Simulation summary

- LiPrO2 in P21/c: DFT (r2SCAN) hole effective mass m_h* at 3° to the [101] axis 0.83 m_0, hole effective mass m_h* at 3° to the [10−1] axis 3.0 m_0, hole effective mass along the b axis 7.4 m_0
- Ba2CuO2F2 in I4/mmm: DFT (r2SCAN) m_h* (ab plane) 0.35 m_0
- LiCmCl4 in I41/a: DFT (r2SCAN) m_h* (ab plane) 3.6 m_0, m*_h,∥c 3.6 m_0
- RbAgBiBr6 in C2: r2SCAN+rVV10 hole effective mass along the b axis 4.1 m_0, hole effective mass m_h* at 4° to the [101] axis 6.9 m_0, m_h* along [10−1] 16 m_0
- La4MnOSe6 in P63mc: DFT (r2SCAN) m_h* (ab plane) 1.5 m_0, m*_h,∥c 1.4 m_0
- PuHO in P4/nmm: DFT (r2SCAN) m_h* (ab plane) 2.8 m_0, m*_h,∥c 1.7 m_0
- LiEu2Al(CN2)4 in C2/c: DFT (r2SCAN) m_h* along [101] 18 m_0
- C16H8F3NS3 in P-1: r2SCAN+rVV10 hole eff. mass (a direction) 1.5 m_0, m*_h,∥c 32 m_0
- CdSnGeO5 in C2/c: DFT (r2SCAN) m_h* along [10−1] 2.7 m_0, hole effective mass m_h* at 4° to the [101] axis 6.3 m_0
- C6H17BClN in P21: r2SCAN+rVV10 hole effective mass along the b axis 4.4 m_0
- AgCrSnSe4 in Imma: DFT (r2SCAN) m*_h,∥c 0.66 m_0, hole eff. mass (a direction) 0.77 m_0, hole effective mass along the b axis 1.4 m_0
- Zn2MoO4(SeO3) in P21: DFT (r2SCAN) m* of holes at 40° from the c-axis 3.0 m_0, hole effective mass along the b axis 7.5 m_0, valence-band hole effective mass at an angle of 40° to the reciprocal axis a* 8.2 m_0